Calculated properties

At the rev-vdW-DF2 level, Bi2Sb6SeS11 (space group Pm, #6) shows a unit-cell volume (20 atoms) of 500.1 Å³.
According to r2SCAN+rVV10, dimorphite (As4S3) (space group Pnma) has a volume of the conventional unit cell (28 atoms) of 730.0 Å³ and a volume per atom of 26.07 Å³.
According to MACE-MPA-0 (machine-learned potential), Hf4CoPd (space group P4/mmm, #123) has a unit-cell volume of 111.8 Å³ and a number of atoms in the cell of 6.
At the DFT (r2SCAN) level, HfSnO3 (space group R3m, #160) shows a volume of the unit cell (hexagonal axes, Z = 3) of 215.7 Å³ and a volume per atom of 14.38 Å³.
At the r2SCAN+rVV10 level, Co3PdTe8 (space group C2/m, #12) shows a unit cell volume of 554.4 Å³ and a number of atoms in the cell of 24.
According to r2SCAN+rVV10, Sn2MoO4 (space group P4/nmm) has a unit-cell volume of 211.4 Å³ and a number of atoms in the cell of 14.
At the DFT-PBE level, Ba2AlTaO6 (space group P4/mmm, #123) shows a cell volume of 132.3 Å³ and a number of atoms in the cell of 10.
At the DFT (r2SCAN) level, SrIrF6 (space group R-3, #148) shows a volume of the unit cell (hexagonal axes, Z = 3) of 383.3 Å³ and a volume per atom of 15.97 Å³.
According to DFT-PBEsol, Ni2AuCuIn2 (space group P-6m2, #187) has a cell volume V (6 atoms) of 91.90 Å³.
According to r2SCAN+SOC, ordered ZnS0.25Se0.75 (space group P3m1, #156) has a conventional cell volume of 175.5 Å³ and a number of atoms in the cell of 8.
At the r2SCAN+rVV10 level, ordered Mg0.5Zn0.5Te (space group R3m, #160) shows a volume of the unit cell (hexagonal axes) of 368.5 Å³ and a number of atoms in the cell of 12.
According to PBE+U+D3(BJ), ZnCdTeSe (space group Pmm2, #25) has a unit cell volume of 113.6 Å³, a number of formula units Z of 1 and a volume per atom of 28.40 Å³.
According to mBEEF, Zr2C (space group R-3m, #166) has a volume of the unit cell (hexagonal axes, Z = 3) of 154.5 Å³.
According to hybrid DFT (HSE06), Li5AgH4At2 (space group C222, #21) has a cell volume (Z = 2) of 377.3 Å³.
According to r2SCAN+D3(BJ), Bi6Se4S2Te3 (space group P-1) has a volume of the conventional unit cell of 454.1 Å³ and a number of formula units Z of 1.
At the PW91 level, AgInSi (space group I4mm, #107) shows a unit cell volume of 120.0 Å³ and a number of atoms in the cell of 6.
At the DFT (r2SCAN) level, Cs2RbYF6 (space group P2_1/c, #14) shows a unit cell volume (Z = 2) of 446.2 Å³ and a volume per atom of 22.31 Å³.
According to DFT (r2SCAN), Na2Li7As3 (space group I4/mmm) has a cell volume (24 atoms) of 375.8 Å³ and a volume per atom of 15.66 Å³.
At the hybrid DFT (HSE06) level, TiFeO3 (space group Amm2, #38) shows a cell volume V of 117.6 Å³, a number of atoms in the cell of 10 and a volume per atom of 11.76 Å³.
According to DFT (r2SCAN), SrGa2Ge4 (space group Cmcm, #63) has a cell volume V of 625.0 Å³ and a number of atoms in the cell of 28.
According to DFT-PBEsol, Ga2AlP3 (space group P3m1, #156) has a cell volume of 121.3 Å³ and a number of atoms in the cell of 6.
At the DFT (r2SCAN) level, eta-AuSn4 (space group Ccce, #68) shows a unit cell volume of 510.1 Å³ and a number of atoms in the cell of 20.
At the BLYP level, ZnAl2O4 spinel shows a cell volume of 557.2 Å³ and a number of formula units Z of 8.
At the DFT (r2SCAN) level, Y2O2S (space group P6_3/mmc, #194) shows a cell volume of 329.6 Å³ and a number of formula units Z of 4.